At the r2SCAN level, Cd3ZnS4 (P-43m, No. 215) shows an electronic contribution to the dielectric constant from r2SCAN of 5.50.
At the r2SCAN level, NaGaSn2N4 (I-42m) shows an electronic contribution to the dielectric constant from r2SCAN of 6.51.
At the r2SCAN level, cesium tribromide (CsBr3) (Pnma, No. 62) shows an electronic contribution to the dielectric constant from r2SCAN of 3.27.